{"formula": "Mn4Fe", "sg": "I4/m, #87", "xc": "DFT (r2SCAN)", "density ρ [g/cm^3]": 7.05, "ΔE vs. competing phases [meV/atom]": 25, "crystal binding energy relative to isolated atoms [eV/atom]": 3.49, "density of states at the Fermi energy [per eV per atom]": 0.54}
{"formula": "NiS2", "sg": "Pnnm, #58", "expt.": "NiS2 (pyrite type, Pa-3): density = 4.437 g/cm³ (X-ray density)", "xc": "DFT (r2SCAN)", "density ρ [g/cm^3]": 4.35, "ΔE vs. competing phases [meV/atom]": 8, "crystal binding energy relative to isolated atoms [eV/atom]": 3.94}
{"formula": "SrCaSi2P4", "sg": "I-4, #82", "xc": "DFT (r2SCAN)", "remark": "elastically unstable", "density ρ [g/cm^3]": 2.86}
{"formula": "SrPtSb", "sg": "P-6m2, #187", "xc": "DFT (r2SCAN)", "density ρ [g/cm^3]": 8.29, "ΔE vs. competing phases [meV/atom]": 6, "crystal binding energy relative to isolated atoms [eV/atom]": 4.42, "density of states at the Fermi energy [per eV per atom]": 0.46}
{"formula": "CaSn4Te5", "sg": "P4/mmm, #123", "xc": "r²SCAN+rVV10", "density ρ [g/cm^3]": 6.00, "ΔE vs. competing phases [meV/atom]": 7, "crystal binding energy relative to isolated atoms [eV/atom]": 3.47, "density of states at the Fermi energy [per eV per atom]": 0.00}
{"formula": "Sc8TiGa2", "sg": "C2/m, #12", "xc": "DFT (r2SCAN)", "density ρ [g/cm^3]": 3.77}
{"formula": "W3Sn2", "sg": "P-3m1, #164", "case": "no spin", "xc": "DFT (r2SCAN)", "density ρ [g/cm^3]": 11.44, "crystal binding energy relative to isolated atoms [eV/atom]": 6.04, "density of states at the Fermi energy [per eV per atom]": 0.276}
{"formula": "Co8O2(TeO6)(AsO4)2", "sg": "Cmce, #64", "xc": "r²SCAN+U", "density ρ [g/cm^3]": 5.49, "ΔE vs. competing phases [meV/atom]": -6}
{"formula": "SrV3In5", "sg": "P-1, #2", "xc": "DFT (r2SCAN)", "density ρ [g/cm^3]": 6.27, "ΔE vs. competing phases [meV/atom]": 54, "crystal binding energy relative to isolated atoms [eV/atom]": 3.29, "density of states at the Fermi energy [per eV per atom]": 0.49}
{"formula": "ScRuZnH6", "sg": "F-43m, #216", "xc": "DFT (r2SCAN)", "density ρ [g/cm^3]": 5.12, "ΔE vs. competing phases [meV/atom]": 75, "crystal binding energy relative to isolated atoms [eV/atom]": 3.11, "density of states at the Fermi energy [per eV per atom]": 0.45}
{"formula": "BiSb2Te4", "sg": "R-3m, #166", "xc": "r²SCAN+rVV10", "remark": "elastically unstable", "density ρ [g/cm^3]": 6.96}
{"formula": "CaSnTe2", "sg": "Pm, #6", "xc": "r²SCAN+rVV10", "density ρ [g/cm^3]": 5.35, "ΔE vs. competing phases [meV/atom]": 10, "crystal binding energy relative to isolated atoms [eV/atom]": 3.77}